Calculations on the Tm(OH)2Cl(100) surface (P21/m, monoclinic) (O-terminated, with H beneath) with r2SCAN+rVV10 yield a vertical relaxation of surface oxygen (negative towards the centre of the slab) of -0.01 Å.

Calculations on the RbCrO3Cl(100) surface (P21/c, monoclinic) (O-terminated, with Rb beneath) with r2SCAN meta-GGA yield a vertical relaxation of surface oxygen (negative towards the centre of the slab) of 0.04 Å.

With r2SCAN+rVV10, we obtain for the KSrPS4(010) surface (Pnma, orthorhombic) (terminated by a half-occupied layer of S, with KSrPS2 beneath) a vertical relaxation of surface sulfur (negative towards the centre of the slab) of -0.09 Å.

With r2SCAN meta-GGA, we obtain for the La5Sn3(10-11) surface (P63/mcm, hexagonal) (La-terminated, with Sn beneath) a vertical relaxation of surface lanthanum (negative towards the centre of the slab) of -0.28 Å.

Calculations on the thortveitite-type Mg2As2O7(010) surface (Mg-terminated, with 2 O beneath) with r2SCAN meta-GGA yield a vertical relaxation of surface magnesium (negative towards the centre of the slab) of -0.32 Å.

With r2SCAN meta-GGA, we obtain for the (10-10) surface of Zr6ON (R-3) (ending in Zr6ON over Zr6ON) a vertical relaxation of surface oxygen (negative towards the centre of the slab) of -0.11 Å and a vertical relaxation of surface nitrogen (negative towards the centre of the slab) of -0.17 Å.

With r2SCAN+U, we obtain for the Ca2CoIrO6(010) surface (P21/c, monoclinic) (O-terminated, with O, pattern: 1 of 2 that end so beneath) a vertical relaxation of surface oxygen (negative towards the centre of the slab) of -0.11 Å.

Calculations on the Ta5B2P(101) surface (I4/mcm, tetragonal) (terminated by a half-occupied layer of P, with Ta beneath) with r2SCAN meta-GGA yield a vertical relaxation of surface phosphorus (negative towards the centre of the slab) of -0.10 Å.

With r2SCAN meta-GGA, we obtain for the SrPtIn4(112) surface (Cmcm, orthorhombic) (In-terminated, with Pt beneath) a vertical relaxation of surface indium (negative towards the centre of the slab) of 0.07 Å.

Calculations on the YbZn2As2(11-21) surface (P-3m1, trigonal) (Zn-terminated, with As beneath) with r2SCAN meta-GGA yield a vertical relaxation of surface zinc (negative towards the centre of the slab) of -0.41 Å.

With r2SCAN meta-GGA, we obtain for the Li2AgGe(0001) surface (R-3m, rhombohedral) (Li-terminated, with Ag beneath) a vertical relaxation of surface lithium (negative towards the centre of the slab) of -0.07 Å.

Calculations on the (201) surface of Tm4Ni2InGe4 (C2/m) (ending in Tm over Ge) with r2SCAN meta-GGA yield a vertical relaxation of surface thulium (negative towards the centre of the slab) of -0.12 Å.

Calculations on the La2CF2(01-12) surface (P-3m1, trigonal) (LaF-terminated, with C beneath) with r2SCAN meta-GGA yield a vertical relaxation of surface fluorine (negative towards the centre of the slab) of 0.06 Å and a vertical relaxation of surface lanthanum (negative towards the centre of the slab) of -0.12 Å.

Calculations on the Hf3Al4C6(0001) surface (R-3m, rhombohedral) (Al-terminated, with C beneath) with r2SCAN meta-GGA yield a vertical relaxation of surface aluminum (negative towards the centre of the slab) of -0.09 Å.

Calculations on the KLuS2(10-14) surface (R-3m, rhombohedral) (S-terminated, with KLu beneath) with r2SCAN meta-GGA yield a vertical relaxation of surface sulfur (negative towards the centre of the slab) of 0.01 Å.

Calculations on the GdSi(001) surface (Pnma, orthorhombic) (GdSi-terminated, with GdSi beneath) with r2SCAN meta-GGA yield a vertical relaxation of surface silicon (negative towards the centre of the slab) of -0.18 Å and a vertical relaxation of surface gadolinium (negative towards the centre of the slab) of -0.07 Å.